Computed values

According to r²SCAN, CaMnRuAs2 (space group I-4m2) has a field gradient Vzz (As) of -7.33 ×10²¹ V/m², a field gradient's asymmetry (As) of 0.83, a quadrupole coupling size (As) of 55.2 MHz and a highest NQR line (As) of 30.6 MHz.
At the r²SCAN level, LaNiGa11 (space group C2/m) shows a field gradient Vzz (La) of 8.38 ×10²¹ V/m², a field gradient's asymmetry (La) of 0.61, a quadrupole coupling size (La) of 41.7 MHz, a highest NQR line (La) of 8.59 MHz, a field gradient Vzz (Ni) of -1.46 ×10²¹ V/m² and a field gradient's asymmetry (Ni) of 0.51.
According to r²SCAN, HfTi2NiPd3As4 (space group Pm) has a field gradient Vzz (Hf) of 9.56 ×10²¹ V/m², a field gradient's asymmetry (Hf) of 0.38, a quadrupole coupling size (Hf) of 779 MHz, a highest NQR line (Hf) of 164 MHz, a field gradient Vzz (Ni) of 3.18 ×10²¹ V/m² and a field gradient's asymmetry (Ni) of 0.09.
At the r²SCAN level, SrCo4Ge6 (space group I-42m) shows a field gradient Vzz (Sr) of 7.68 ×10²¹ V/m², a field gradient's asymmetry (Sr) of 0.00, a quadrupole coupling size (Sr) of 56.7 MHz, a highest NQR line (Sr) of 9.44 MHz, a field gradient Vzz (Co) of -3.60 ×10²¹ V/m² and a field gradient's asymmetry (Co) of 0.97.